Simulation summary

Compound & Symmetry & Method & Total spin moment [μB per formula unit] \\
\hline
Ba2HfSi2O8 & P4bm & r²SCAN & 0.00 \\